Simulation summary

At the r2SCAN meta-GGA level, RhSbSe (space group P2_13) shows a phonon contribution to the Helmholtz free energy (T = 50 K) of 32 meV atom⁻¹, a phonon contribution to the Helmholtz free energy (T = 100 K) of 29 meV atom⁻¹, a phonon contribution to the Helmholtz free energy (T = 200 K) of 12 meV atom⁻¹, a phonon contribution to the Helmholtz free energy (T = 298 K) of -15 meV atom⁻¹, a phonon contribution to the Helmholtz free energy (T = 600 K) of -143 meV atom⁻¹ and a phonon contribution to the Helmholtz free energy (T = 1000 K) of -372 meV atom⁻¹.
At the r2SCAN+U level, MgNi2TeO6 (space group P2_1/c) shows a phonon contribution to the Helmholtz free energy (T = 50 K) of 70 meV atom⁻¹, a phonon contribution to the Helmholtz free energy (T = 100 K) of 69 meV atom⁻¹, a phonon contribution to the Helmholtz free energy (T = 200 K) of 61 meV atom⁻¹, a phonon contribution to the Helmholtz free energy (T = 298 K) of 46 meV atom⁻¹, a phonon contribution to the Helmholtz free energy (T = 600 K) of -34 meV atom⁻¹ and a phonon contribution to the Helmholtz free energy (T = 1000 K) of -196 meV atom⁻¹.
According to r2SCAN+rVV10, HgCdTe2 (space group R3m) has a phonon contribution to the Helmholtz free energy (T = 50 K) of 14 meV atom⁻¹, a phonon contribution to the Helmholtz free energy (T = 100 K) of 4 meV atom⁻¹, a phonon contribution to the Helmholtz free energy (T = 200 K) of -32 meV atom⁻¹, a phonon contribution to the Helmholtz free energy (T = 298 K) of -79 meV atom⁻¹, a phonon contribution to the Helmholtz free energy (T = 600 K) of -270 meV atom⁻¹ and a phonon contribution to the Helmholtz free energy (T = 1000 K) of -582 meV atom⁻¹.
At the r2SCAN meta-GGA level, calcium fluosilicate (space group R-3) shows a phonon contribution to the Helmholtz free energy (T = 50 K) of 67 meV atom⁻¹, a phonon contribution to the Helmholtz free energy (T = 100 K) of 64 meV atom⁻¹, a phonon contribution to the Helmholtz free energy (T = 200 K) of 54 meV atom⁻¹, a phonon contribution to the Helmholtz free energy (T = 298 K) of 36 meV atom⁻¹, a phonon contribution to the Helmholtz free energy (T = 600 K) of -56 meV atom⁻¹ and a phonon contribution to the Helmholtz free energy (T = 1000 K) of -232 meV atom⁻¹.
According to r2SCAN+rVV10, BiF5 (space group I4/m) has a phonon contribution to the Helmholtz free energy (T = 50 K) of 48 meV atom⁻¹, a phonon contribution to the Helmholtz free energy (T = 100 K) of 45 meV atom⁻¹, a phonon contribution to the Helmholtz free energy (T = 200 K) of 28 meV atom⁻¹, a phonon contribution to the Helmholtz free energy (T = 298 K) of 2 meV atom⁻¹, a phonon contribution to the Helmholtz free energy (T = 600 K) of -115 meV atom⁻¹ and a phonon contribution to the Helmholtz free energy (T = 1000 K) of -328 meV atom⁻¹.
At the r2SCAN meta-GGA level, CaCu2Si2 (space group I4/mmm) shows a phonon contribution to the Helmholtz free energy (T = 50 K) of 39 meV atom⁻¹, a phonon contribution to the Helmholtz free energy (T = 100 K) of 37 meV atom⁻¹, a phonon contribution to the Helmholtz free energy (T = 200 K) of 23 meV atom⁻¹, a phonon contribution to the Helmholtz free energy (T = 298 K) of -2 meV atom⁻¹, a phonon contribution to the Helmholtz free energy (T = 600 K) of -118 meV atom⁻¹ and a phonon contribution to the Helmholtz free energy (T = 1000 K) of -330 meV atom⁻¹.
According to r2SCAN meta-GGA, Bi2MgZrO6 (space group R3) has a phonon contribution to the Helmholtz free energy (T = 50 K) of 55 meV atom⁻¹, a phonon contribution to the Helmholtz free energy (T = 100 K) of 53 meV atom⁻¹, a phonon contribution to the Helmholtz free energy (T = 200 K) of 41 meV atom⁻¹, a phonon contribution to the Helmholtz free energy (T = 298 K) of 20 meV atom⁻¹, a phonon contribution to the Helmholtz free energy (T = 600 K) of -81 meV atom⁻¹ and a phonon contribution to the Helmholtz free energy (T = 1000 K) of -271 meV atom⁻¹.
According to r2SCAN meta-GGA, TlBi3F10 (space group Fm-3m) has a phonon contribution to the Helmholtz free energy (T = 50 K) of 33 meV atom⁻¹, a phonon contribution to the Helmholtz free energy (T = 100 K) of 29 meV atom⁻¹, a phonon contribution to the Helmholtz free energy (T = 200 K) of 9 meV atom⁻¹, a phonon contribution to the Helmholtz free energy (T = 298 K) of -21 meV atom⁻¹, a phonon contribution to the Helmholtz free energy (T = 600 K) of -156 meV atom⁻¹ and a phonon contribution to the Helmholtz free energy (T = 1000 K) of -393 meV atom⁻¹.
According to r2SCAN+rVV10, HgSnSe (space group P3m1) has a phonon contribution to the Helmholtz free energy (T = 50 K) of 12 meV atom⁻¹, a phonon contribution to the Helmholtz free energy (T = 100 K) of 1 meV atom⁻¹, a phonon contribution to the Helmholtz free energy (T = 200 K) of -36 meV atom⁻¹, a phonon contribution to the Helmholtz free energy (T = 298 K) of -85 meV atom⁻¹, a phonon contribution to the Helmholtz free energy (T = 600 K) of -280 meV atom⁻¹ and a phonon contribution to the Helmholtz free energy (T = 1000 K) of -598 meV atom⁻¹.
At the r2SCAN meta-GGA level, Zr3Te (space group I-4) shows a phonon contribution to the Helmholtz free energy (T = 50 K) of 26 meV atom⁻¹, a phonon contribution to the Helmholtz free energy (T = 100 K) of 22 meV atom⁻¹, a phonon contribution to the Helmholtz free energy (T = 200 K) of 1 meV atom⁻¹, a phonon contribution to the Helmholtz free energy (T = 298 K) of -31 meV atom⁻¹, a phonon contribution to the Helmholtz free energy (T = 600 K) of -174 meV atom⁻¹ and a phonon contribution to the Helmholtz free energy (T = 1000 K) of -423 meV atom⁻¹.
According to r2SCAN meta-GGA, Sr3MgGeN4 (space group Pnna) has a phonon contribution to the Helmholtz free energy (T = 50 K) of 56 meV atom⁻¹, a phonon contribution to the Helmholtz free energy (T = 100 K) of 54 meV atom⁻¹, a phonon contribution to the Helmholtz free energy (T = 200 K) of 42 meV atom⁻¹, a phonon contribution to the Helmholtz free energy (T = 298 K) of 22 meV atom⁻¹, a phonon contribution to the Helmholtz free energy (T = 600 K) of -78 meV atom⁻¹ and a phonon contribution to the Helmholtz free energy (T = 1000 K) of -267 meV atom⁻¹.
At the r2SCAN+U level, MnAlF5 (space group C2/c) shows a phonon contribution to the Helmholtz free energy (T = 50 K) of 59 meV atom⁻¹, a phonon contribution to the Helmholtz free energy (T = 100 K) of 57 meV atom⁻¹, a phonon contribution to the Helmholtz free energy (T = 200 K) of 46 meV atom⁻¹, a phonon contribution to the Helmholtz free energy (T = 298 K) of 27 meV atom⁻¹, a phonon contribution to the Helmholtz free energy (T = 600 K) of -68 meV atom⁻¹ and a phonon contribution to the Helmholtz free energy (T = 1000 K) of -250 meV atom⁻¹.
According to r2SCAN+U, AuV2O6 (space group P-1) has a phonon contribution to the Helmholtz free energy (T = 50 K) of 71 meV atom⁻¹, a phonon contribution to the Helmholtz free energy (T = 100 K) of 69 meV atom⁻¹, a phonon contribution to the Helmholtz free energy (T = 200 K) of 58 meV atom⁻¹, a phonon contribution to the Helmholtz free energy (T = 298 K) of 41 meV atom⁻¹, a phonon contribution to the Helmholtz free energy (T = 600 K) of -49 meV atom⁻¹ and a phonon contribution to the Helmholtz free energy (T = 1000 K) of -221 meV atom⁻¹.
According to r2SCAN+U, LaNiO2(O2) (space group P-1) has a phonon contribution to the Helmholtz free energy (T = 50 K) of 65 meV atom⁻¹, a phonon contribution to the Helmholtz free energy (T = 100 K) of 63 meV atom⁻¹, a phonon contribution to the Helmholtz free energy (T = 200 K) of 53 meV atom⁻¹, a phonon contribution to the Helmholtz free energy (T = 298 K) of 35 meV atom⁻¹, a phonon contribution to the Helmholtz free energy (T = 600 K) of -56 meV atom⁻¹ and a phonon contribution to the Helmholtz free energy (T = 1000 K) of -231 meV atom⁻¹.
At the r2SCAN meta-GGA level, B20 chromium monosilicide shows a phonon contribution to the Helmholtz free energy (T = 50 K) of 52 meV atom⁻¹, a phonon contribution to the Helmholtz free energy (T = 100 K) of 50 meV atom⁻¹, a phonon contribution to the Helmholtz free energy (T = 200 K) of 41 meV atom⁻¹, a phonon contribution to the Helmholtz free energy (T = 298 K) of 24 meV atom⁻¹, a phonon contribution to the Helmholtz free energy (T = 600 K) of -70 meV atom⁻¹ and a phonon contribution to the Helmholtz free energy (T = 1000 K) of -252 meV atom⁻¹.
At the r2SCAN meta-GGA level, Ba3Ir2H12 (space group P-3m1) shows a phonon contribution to the Helmholtz free energy (T = 50 K) of 150 meV atom⁻¹, a phonon contribution to the Helmholtz free energy (T = 100 K) of 148 meV atom⁻¹, a phonon contribution to the Helmholtz free energy (T = 200 K) of 137 meV atom⁻¹, a phonon contribution to the Helmholtz free energy (T = 298 K) of 122 meV atom⁻¹, a phonon contribution to the Helmholtz free energy (T = 600 K) of 52 meV atom⁻¹ and a phonon contribution to the Helmholtz free energy (T = 1000 K) of -82 meV atom⁻¹.
At the r2SCAN+rVV10 level, Tl2B2Se7 (space group C2/c) shows a phonon contribution to the Helmholtz free energy (T = 50 K) of 37 meV atom⁻¹, a phonon contribution to the Helmholtz free energy (T = 100 K) of 30 meV atom⁻¹, a phonon contribution to the Helmholtz free energy (T = 200 K) of 5 meV atom⁻¹, a phonon contribution to the Helmholtz free energy (T = 298 K) of -30 meV atom⁻¹, a phonon contribution to the Helmholtz free energy (T = 600 K) of -178 meV atom⁻¹ and a phonon contribution to the Helmholtz free energy (T = 1000 K) of -432 meV atom⁻¹.
At the r2SCAN+U level, ZnCoF4 (space group P2_1/c) shows a phonon contribution to the Helmholtz free energy (T = 50 K) of 49 meV atom⁻¹, a phonon contribution to the Helmholtz free energy (T = 100 K) of 47 meV atom⁻¹, a phonon contribution to the Helmholtz free energy (T = 200 K) of 35 meV atom⁻¹, a phonon contribution to the Helmholtz free energy (T = 298 K) of 14 meV atom⁻¹, a phonon contribution to the Helmholtz free energy (T = 600 K) of -89 meV atom⁻¹ and a phonon contribution to the Helmholtz free energy (T = 1000 K) of -283 meV atom⁻¹.
At the r2SCAN+U level, NaNiAsO4 (space group R-3) shows a phonon contribution to the Helmholtz free energy (T = 50 K) of 67 meV atom⁻¹, a phonon contribution to the Helmholtz free energy (T = 100 K) of 65 meV atom⁻¹, a phonon contribution to the Helmholtz free energy (T = 200 K) of 54 meV atom⁻¹, a phonon contribution to the Helmholtz free energy (T = 298 K) of 35 meV atom⁻¹, a phonon contribution to the Helmholtz free energy (T = 600 K) of -58 meV atom⁻¹ and a phonon contribution to the Helmholtz free energy (T = 1000 K) of -237 meV atom⁻¹.
At the r2SCAN+rVV10 level, Ag2SiTe3 (space group Cmc2_1) shows a phonon contribution to the Helmholtz free energy (T = 50 K) of 22 meV atom⁻¹, a phonon contribution to the Helmholtz free energy (T = 100 K) of 14 meV atom⁻¹, a phonon contribution to the Helmholtz free energy (T = 200 K) of -16 meV atom⁻¹, a phonon contribution to the Helmholtz free energy (T = 298 K) of -57 meV atom⁻¹, a phonon contribution to the Helmholtz free energy (T = 600 K) of -226 meV atom⁻¹ and a phonon contribution to the Helmholtz free energy (T = 1000 K) of -511 meV atom⁻¹.
According to r2SCAN meta-GGA, A15 V3Au has a phonon contribution to the Helmholtz free energy (T = 50 K) of 33 meV atom⁻¹, a phonon contribution to the Helmholtz free energy (T = 100 K) of 30 meV atom⁻¹, a phonon contribution to the Helmholtz free energy (T = 200 K) of 13 meV atom⁻¹, a phonon contribution to the Helmholtz free energy (T = 298 K) of -15 meV atom⁻¹, a phonon contribution to the Helmholtz free energy (T = 600 K) of -142 meV atom⁻¹ and a phonon contribution to the Helmholtz free energy (T = 1000 K) of -370 meV atom⁻¹.
At the r2SCAN meta-GGA level, Na2BaCuV2O8 (space group C2/c) shows a phonon contribution to the Helmholtz free energy (T = 50 K) of 64 meV atom⁻¹, a phonon contribution to the Helmholtz free energy (T = 100 K) of 62 meV atom⁻¹, a phonon contribution to the Helmholtz free energy (T = 200 K) of 50 meV atom⁻¹, a phonon contribution to the Helmholtz free energy (T = 298 K) of 31 meV atom⁻¹, a phonon contribution to the Helmholtz free energy (T = 600 K) of -66 meV atom⁻¹ and a phonon contribution to the Helmholtz free energy (T = 1000 K) of -249 meV atom⁻¹.
According to r2SCAN meta-GGA, RbAuF6 (space group R-3) has a phonon contribution to the Helmholtz free energy (T = 50 K) of 49 meV atom⁻¹, a phonon contribution to the Helmholtz free energy (T = 100 K) of 44 meV atom⁻¹, a phonon contribution to the Helmholtz free energy (T = 200 K) of 26 meV atom⁻¹, a phonon contribution to the Helmholtz free energy (T = 298 K) of -1 meV atom⁻¹, a phonon contribution to the Helmholtz free energy (T = 600 K) of -123 meV atom⁻¹ and a phonon contribution to the Helmholtz free energy (T = 1000 K) of -342 meV atom⁻¹.
According to r2SCAN meta-GGA, SrGeS2 (space group Pmc2_1) has a phonon contribution to the Helmholtz free energy (T = 50 K) of 31 meV atom⁻¹, a phonon contribution to the Helmholtz free energy (T = 100 K) of 27 meV atom⁻¹, a phonon contribution to the Helmholtz free energy (T = 298 K) of -23 meV atom⁻¹, a phonon contribution to the Helmholtz free energy (T = 600 K) of -158 meV atom⁻¹ and a phonon contribution to the Helmholtz free energy (T = 1000 K) of -397 meV atom⁻¹.
According to r2SCAN meta-GGA, Sr4GaRuO8 (space group Cmmm) has a phonon contribution to the Helmholtz free energy (T = 50 K) of 55 meV atom⁻¹, a phonon contribution to the Helmholtz free energy (T = 100 K) of 53 meV atom⁻¹, a phonon contribution to the Helmholtz free energy (T = 200 K) of 41 meV atom⁻¹, a phonon contribution to the Helmholtz free energy (T = 298 K) of 21 meV atom⁻¹, a phonon contribution to the Helmholtz free energy (T = 600 K) of -78 meV atom⁻¹ and a phonon contribution to the Helmholtz free energy (T = 1000 K) of -267 meV atom⁻¹.
According to r2SCAN+rVV10, WMoSeS3 (space group P3m1) has a phonon contribution to the Helmholtz free energy (T = 50 K) of 49 meV atom⁻¹, a phonon contribution to the Helmholtz free energy (T = 100 K) of 48 meV atom⁻¹, a phonon contribution to the Helmholtz free energy (T = 200 K) of 36 meV atom⁻¹, a phonon contribution to the Helmholtz free energy (T = 298 K) of 16 meV atom⁻¹, a phonon contribution to the Helmholtz free energy (T = 600 K) of -85 meV atom⁻¹ and a phonon contribution to the Helmholtz free energy (T = 1000 K) of -276 meV atom⁻¹.
At the r2SCAN+rVV10 level, CsPrS2 (space group R-3m) shows a phonon contribution to the Helmholtz free energy (T = 50 K) of 26 meV atom⁻¹, a phonon contribution to the Helmholtz free energy (T = 100 K) of 20 meV atom⁻¹, a phonon contribution to the Helmholtz free energy (T = 200 K) of -3 meV atom⁻¹, a phonon contribution to the Helmholtz free energy (T = 298 K) of -38 meV atom⁻¹, a phonon contribution to the Helmholtz free energy (T = 600 K) of -188 meV atom⁻¹ and a phonon contribution to the Helmholtz free energy (T = 1000 K) of -447 meV atom⁻¹.
At the r2SCAN meta-GGA level, AuOF (space group R-3) shows a phonon contribution to the Helmholtz free energy (T = 50 K) of 60 meV atom⁻¹, a phonon contribution to the Helmholtz free energy (T = 100 K) of 56 meV atom⁻¹, a phonon contribution to the Helmholtz free energy (T = 200 K) of 41 meV atom⁻¹, a phonon contribution to the Helmholtz free energy (T = 298 K) of 18 meV atom⁻¹, a phonon contribution to the Helmholtz free energy (T = 600 K) of -89 meV atom⁻¹ and a phonon contribution to the Helmholtz free energy (T = 1000 K) of -286 meV atom⁻¹.
According to r2SCAN meta-GGA, melilite-type Ba2ZnGe2OS6 has a phonon contribution to the Helmholtz free energy (T = 50 K) of 40 meV atom⁻¹, a phonon contribution to the Helmholtz free energy (T = 100 K) of 36 meV atom⁻¹, a phonon contribution to the Helmholtz free energy (T = 200 K) of 18 meV atom⁻¹, a phonon contribution to the Helmholtz free energy (T = 298 K) of -9 meV atom⁻¹, a phonon contribution to the Helmholtz free energy (T = 600 K) of -134 meV atom⁻¹ and a phonon contribution to the Helmholtz free energy (T = 1000 K) of -358 meV atom⁻¹.
According to r2SCAN meta-GGA, AuAsO3 (space group C2/m) has a phonon contribution to the Helmholtz free energy (T = 50 K) of 71 meV atom⁻¹, a phonon contribution to the Helmholtz free energy (T = 100 K) of 69 meV atom⁻¹, a phonon contribution to the Helmholtz free energy (T = 200 K) of 59 meV atom⁻¹, a phonon contribution to the Helmholtz free energy (T = 298 K) of 42 meV atom⁻¹, a phonon contribution to the Helmholtz free energy (T = 600 K) of -45 meV atom⁻¹ and a phonon contribution to the Helmholtz free energy (T = 1000 K) of -215 meV atom⁻¹.
At the r2SCAN+U level, SrBiMnFeO6 (space group R3) shows a phonon contribution to the Helmholtz free energy (T = 50 K) of 59 meV atom⁻¹, a phonon contribution to the Helmholtz free energy (T = 100 K) of 57 meV atom⁻¹, a phonon contribution to the Helmholtz free energy (T = 200 K) of 46 meV atom⁻¹, a phonon contribution to the Helmholtz free energy (T = 298 K) of 28 meV atom⁻¹, a phonon contribution to the Helmholtz free energy (T = 600 K) of -66 meV atom⁻¹ and a phonon contribution to the Helmholtz free energy (T = 1000 K) of -247 meV atom⁻¹.
According to r2SCAN meta-GGA, Mn3Co20B6 (space group Fm-3m) has a phonon contribution to the Helmholtz free energy (T = 50 K) of 51 meV atom⁻¹, a phonon contribution to the Helmholtz free energy (T = 100 K) of 49 meV atom⁻¹, a phonon contribution to the Helmholtz free energy (T = 200 K) of 39 meV atom⁻¹, a phonon contribution to the Helmholtz free energy (T = 298 K) of 19 meV atom⁻¹, a phonon contribution to the Helmholtz free energy (T = 600 K) of -80 meV atom⁻¹ and a phonon contribution to the Helmholtz free energy (T = 1000 K) of -270 meV atom⁻¹.